At the r2SCAN+rVV10 level, cubic FLi3Po (#221) shows a net magnetic moment of 0.00 μB per formula unit. According to r2SCAN+rVV10, Rb2LiVO4 (Cmc21) has a magnetic moment of 0.00 μB/formula unit. According to r2SCAN+rVV10, monoclinic GeInSb3Zn (#8) has a magnetic moment of 0.00 μB per formula unit. At the HSEsol level, MgCdZn2Se4 (I-42m) shows a magnetic moment of 0.00 μB/formula unit. At the r2SCAN+U level, KNp(SO4)2 (P-1) shows a total spin moment per formula unit of 4.00 μB. According to r2SCAN+U, orthorhombic nickel aluminum oxide (Ni2AlO4) (#74) has a total magnetic moment of 1.00 μB/formula unit. According to DFT (r2SCAN), cubic BrCl3Li4 (#215) has a total magnetic moment of 0.00 μB/formula unit. According to DFT (r2SCAN), Ti2CdC (P63/mmc) has a magnetic moment of 0.00 μB per formula unit. At the hybrid DFT (HSE06) level, tetragonal rutile O2V shows a magnetic moment of 1.00 μB/formula unit. At the DFT (r2SCAN) level, triclinic intermetallic Ni7Ir2Cu2 (#2) shows a total spin moment per formula unit of 6.51 μB. According to HSE06+D3, SmRhS3 (Pnma) (remark: 4f moments left out) has a M_tot of 0.00 μB per formula unit. At the r2SCAN+D3(BJ) level, monoclinic CuH2O4Si (#6) (remark: another spin order may be lower) shows a net magnetic moment of 1.00 μB/formula unit. At the DFT (r2SCAN) level, orthorhombic BCaNiO4 (#37) shows a total spin moment per formula unit of 0.00 μB. According to DFT (r2SCAN), tetragonal molybdenum chromium boride (MoCrB2) (#119) has a net magnetic moment of 0.00 μB/formula unit. According to DFT (r2SCAN), trigonal intermetallic RhCo2 (#164) has a magnetic moment of 4.52 μB/formula unit. At the DFT (r2SCAN) level, monoclinic yttrium gallium oxide (YGaO2) (#11) shows a net moment per formula unit of 0.00 μB. According to r2SCAN+D4, monoclinic AsGe3Te6 (#11) has a total spin moment per formula unit of 0.00 μB. At the DFT-PBE level, orthorhombic cesium gold sulfide (CsAuS) (#63) shows a magnetic moment per formula unit of 0.00 μB. At the DFT (r2SCAN) level, orthorhombic yttrium tin germanide (YSnGe) (#63) shows a magnetic moment per formula unit of 0.00 μB. At the DFT (r2SCAN) level, cubic intermetallic PaPd2Sn (#225) shows a net magnetic moment of 0.7 μB per formula unit. At the DFT-PBEsol level, tetragonal titanium cobalt germanide (Ti4Co4Ge7) (#139) shows a total magnetic moment per formula unit of 0.00 μB. At the PBEsol+SOC level, TbNiBi (F-43m) (remark: other calculations of this phase find no net moment) shows a net moment per formula unit of 5.92 μB. According to DFT (r2SCAN), orthorhombic manganese cobalt germanide (Mn6Co5Ge) (#47) has a total magnetic moment of 19.00 μB/formula unit. According to r2SCAN+rVV10, tetragonal silver beryllium tin telluride (Ag2BeSnTe4) (#121) has a magnetic moment per formula unit of 0.00 μB.